r2SCAN+SOC gives Cd(Al) in CaZn₄Al₂ (I4/mmm) (1 in every 8 substituted) a density of states within about 0.4 eV of the Fermi level of 0.342 states/eV per atom. optPBE-vdW predicts that Cᵢ× in Ti₅TaIn₄ (P4/mmm) (40 atoms per supercell) has a density of states within about 0.4 eV of the Fermi level of 0.927 states/eV per atom.